Simulation summary

Compound & Space group & Functional & Result & experiment \\
\hline
Ti2AlC & R3m & DFT (r2SCAN) & E above hull 27 meV per atom; E_coh 5.91 eV/atom; total density of states (TDOS) at EF 0.32 per eV per atom; Sommerfeld constant without mass enhancement 2.96 mJ/(mol K²); theoretical density 4.03 g cm⁻³ & Ti2AlC (MAX phase, P63/mmc): Sommerfeld coefficient = 4.6 mJ/(mol K²) (low-temperature heat capacity); Ti2AlC (P63/mmc): density = 4 g/cm³ (polycrystal, 298 K) \\
Ni2S3 (nickel(III) sulfide) & R-3c & DFT (r2SCAN) & E above hull 94 meV per atom; E_coh 4.01 eV/atom; total density of states (TDOS) at EF 0.33 per eV per atom; Sommerfeld constant without mass enhancement 3.95 mJ/(mol K²); theoretical density 4.77 g cm⁻³ & - \\
ZnAl2 & P-3m1 & DFT (r2SCAN) & E above hull 26 meV per atom; E_coh 2.86 eV/atom; total density of states (TDOS) at EF 0.33 per eV per atom; Sommerfeld constant without mass enhancement 2.37 mJ/(mol K²); theoretical density 4.26 g cm⁻³ & - \\
Fe3Co2 & P4/mmm & DFT (r2SCAN) & E above hull 4 meV per atom; E_coh 4.88 eV/atom; total density of states (TDOS) at EF 0.34 per eV per atom; Sommerfeld constant without mass enhancement 4.05 mJ/(mol K²); theoretical density 8.26 g cm⁻³ & - \\
ScIrIn2 & Cmcm & DFT (r2SCAN) & E above hull 31 meV per atom; E_coh 4.57 eV/atom; total density of states (TDOS) at EF 0.48 per eV per atom; Sommerfeld constant without mass enhancement 4.52 mJ/(mol K²); theoretical density 9.47 g cm⁻³; formation enthalpy with spin-orbit coupling -0.573 eV/atom & - \\
AgAuTeSe3 & P21/m & r²SCAN+rVV10 & E above hull 36 meV per atom; E_coh 3.00 eV/atom; total density of states (TDOS) at EF 0.02 per eV per atom; Sommerfeld constant without mass enhancement 0.30 mJ/(mol K²); theoretical density 7.43 g cm⁻³; formation enthalpy with spin-orbit coupling -0.065 eV/atom & - \\
β′-TiCu4 & - & DFT (r2SCAN) & E above hull 7 meV per atom; E_coh 4.14 eV/atom; total density of states (TDOS) at EF 0.42 per eV per atom; Sommerfeld constant without mass enhancement 4.95 mJ/(mol K²); theoretical density 8.15 g cm⁻³ & - \\
Y3Mg3Ag2Al & P-62m & DFT (r2SCAN) & E above hull 50 meV per atom; E_coh 3.26 eV/atom; total density of states (TDOS) at EF 0.65 per eV per atom; Sommerfeld constant without mass enhancement 13.86 mJ/(mol K²); theoretical density 4.54 g cm⁻³ & - \\